Computed values

## Tl₂Ac₂CdSe₅ (P3m1)
HSE06 results
calculated smallest direct band-gap energy E_g,dir: 1.76 eV

## NbMoN (P3m1)
PET-OMat-S (machine-learned potential) results
minimum optical phonon frequency ω_min at the Γ point (imaginary modes negative): 134.3 1/cm